Simulation summary

r2SCAN gives HfCa2Te4 (Cmmm, No. 65) an ε∞ (polaron model input) of 7.24, a static dielectric constant used in the polaron calculation of 21.3 and an average energy of the polar LO modes of 20 meV.
perturbation theory for the dielectric response (r2SCAN) predicts that PtRb2P2 (Cmcm, No. 63) has an ε∞ (polaron model input) of 7.01.